Calculated properties

Compound; Symmetry; Functional; Bulk elastic modulus [GPa]
MnFe5RhPt; P4mm, tetragonal; r2SCAN; 185
Ti2V3O10; Pmn21, orthorhombic; r2SCAN+U; 211
BaSbTe3; P212121; r2SCAN+rVV10; 28
BaCuPb2; Cmcm, orthorhombic; PET-OMat-S (machine-learned potential); 36